Calculated properties

Ca₄NiO₆ (space group R-3c), Ni_Ca center, site at 0 0 0.25, multiplicity 6, Wyckoff letter a
functional: r2SCAN with HSE06 band edges
remark: further charges may be stable
charge-state transition level (+2/+1) referenced to the VBM: 0.85 eV
charge-state transition level (+2/+1) under the CBM: 2.19 eV

Ba₂TiSnO₆ (space group Fm-3m)
functional: DFT-r2SCAN
B: 169 GPa

BeCdSe₂ (space group I-42d), (110) surface plane, t_film = 8.0 Å
functional: DFT-HSE06
surface ionization potential (IP): 6.5 eV

Zr₂CoGe (space group P2₁/m)
functional: DFT-r2SCAN
single-crystal elastic constant C44: 92.5 GPa
single-crystal elastic constant C55: 61.4 GPa
single-crystal elastic constant C66: 90.5 GPa
single-crystal elastic constant C15: 4.3 GPa
single-crystal elastic constant C25: -11.8 GPa
single-crystal elastic constant C35: 18.8 GPa

LiMnF₄·H₂O (space group Pnma)
functional: r2SCAN+U
magnetization: 0.53 T

wurtzite AlN, C_N–C_N center
functional: DFT-HSE06
remark: C_N–C_N(+4) may not be converged
binding energy E_b (C_N[+1] + C_N[+3] → (C_N–C_N)[+4], positive = bound): 3.64 eV

AgBiVO₅ (space group P-1)
functional: DFT-r2SCAN
single-crystal elastic constant C24: 5.6 GPa
single-crystal elastic constant C25: 1.6 GPa
single-crystal elastic constant C26: 1.7 GPa
single-crystal elastic constant C34: 2.2 GPa
single-crystal elastic constant C35: -4.8 GPa
single-crystal elastic constant C36: 10.3 GPa

HfTe2 (space group P63mc), -2% biaxial strain in the (0001) plane
functional: optB88-vdW
volume: 31 Å³/atom

Mg₅ZnTe₆ (space group P-31m), uniaxial strain ε = +2% along [0001]
functional: r2SCAN+rVV10
E_strain: 2.827 meV per atom
axial stress under uniaxial loading (tensile positive): 1.776 GPa

La₃As₂Te (space group Immm)
functional: r2SCAN+rVV10
N_5d(E_F) of La in states/(eV·La atom): 0.49
N_4f(E_F) of La in states/(eV·La atom): 0.075
N_4s(E_F) of As in states/(eV·As atom): 0.002
N_4p(E_F) of As in states/(eV·As atom): 0.067
N_5s(E_F) of Te in states/(eV·Te atom): 0.002
N_5p(E_F) of Te in states/(eV·Te atom): 0.053

BaSrMgWO₆ (space group F-43m)
functional: DFT-r2SCAN
average energy of the polar longitudinal-optic modes: 63 meV

HfZrMnCo (space group F-43m)
functional: DFT-r2SCAN
magnitude of the Mn spin magnetic moment with spin-orbit coupling: 0.60 μB
magnitude of the Co spin magnetic moment with spin-orbit coupling: 1.26 μB